orthorhombic SiC (space group Imm2) by revPBE => cell volume 217.7 Å³, number of formula units Z 10
monoclinic Ta$_{3}$MoS$_{8}$ (space group Cm) by r2SCAN+rVV10 => cell volume (24 atoms) 459.4 Å³, volume per atom 19.14 Å³
wurtzite InN (space group P63mc) by GFN1-xTB (tight binding) => unit cell volume (4 atoms) 69.67 Å³
rock salt BaO by r2SCAN => volume of the conventional unit cell (8 atoms) 173.4 Å³, volume per atom 21.67 Å³